DFT results

Compound	Space group	Functional	Result
InAl<sub>2</sub>N<sub>3</sub>	P3m1	GGA-PBEsol	unit cell volume (6 atoms) 72.39 Å³
BaZrS<sub>3</sub>	Cmmm	HSE06	unit cell volume 507.4 Å³; number of formula units Z 4
NiAsO2	P1	r2SCAN+U	unit cell volume (Z = 2) 107.2 Å³; volume per atom 13.40 Å³
Cu<sub>3</sub>TaO<sub>4</sub>	I-4	r²SCAN	unit cell volume 832.6 Å³; number of atoms in the cell 64; volume per atom 13.01 Å³
K4Sc2S5	P21/c	r2SCAN+rVV10	unit cell volume 569.4 Å³; number of formula units Z 2
tetragonal InNbRuS5	I4_1/amd, #141	r2SCAN+rVV10	unit cell volume (Z = 16) 2552 Å³
α-CsPbI<sub>3</sub>	Pm-3m	PBE+D3(BJ)	unit cell volume (5 atoms) 249.9 Å³
BaY<sub>2</sub>S<sub>3</sub>	P-3m1	TM	unit cell volume (Z = 1) 142.8 Å³
CuCd<sub>2</sub>AlS<sub>4</sub>	I-4	GGA-PBEsol	unit cell volume 337.4 Å³; number of atoms in the cell 16
Cs3MnH5	I4/mcm	r²SCAN	unit cell volume 872.3 Å³; number of atoms in the cell 36; volume per atom 24.23 Å³
TiAu<sub>6</sub>Al<sub>6</sub>	Immm	vdW-DF3-opt2	unit cell volume (Z = 2) 456.3 Å³; volume per atom 17.55 Å³
Na<sub>6</sub>CSe	P-6m2	GGA-PBE	unit cell volume 187.0 Å³; number of atoms in the cell 8; volume per atom 23.37 Å³
La2CuSi	R3m	GGA-PBEsol	unit cell volume (hexagonal axes, 12 atoms) 265.2 Å³
Rb<sub>2</sub>Mn<sub>7</sub>Se<sub>8</sub>	C2	r2SCAN+rVV10	unit cell volume (Z = 2) 973.8 Å³
LiHgAsO<sub>4</sub>	Pnma	optB86b-vdW	unit cell volume (Z = 4) 368.2 Å³
Hf4Ta4TeSe3	I4mm	r2SCAN+D3(BJ)	unit cell volume 495.7 Å³; number of formula units Z 2; volume per atom 20.66 Å³
NiPt2CuGe4	P2/m	r2SCAN+rVV10	unit cell volume 125.7 Å³; number of atoms in the cell 8
Zr<sub>3</sub>TiV<sub>8</sub>N<sub>4</sub>	I4mm	SG4	unit cell volume 399.4 Å³; number of formula units Z 2
LuCuSe<sub>2</sub>	R-3m	HSE06	unit cell volume (hexagonal axes) 336.5 Å³; number of formula units Z 3; volume per atom 28.04 Å³
MnOs<sub>6</sub>Ga<sub>6</sub>	Immm	r²SCAN	unit cell volume (26 atoms) 409.6 Å³; volume per atom 15.75 Å³
Cs3BAsP	Cc	r²SCAN	unit cell volume (24 atoms) 925.0 Å³
Sn<sub>3</sub>PbSeS<sub>3</sub>	P4/mmm	GGA-PBE	unit cell volume (8 atoms) 209.4 Å³; volume per atom 26.18 Å³
Au<sub>8</sub>Cu	I4/mmm	GGA-PBEsol	unit cell volume (Z = 2) 296.1 Å³
orthorhombic InAlGa2P4	Pmm2, #25	r²SCAN	unit cell volume 172.9 Å³; number of formula units Z 1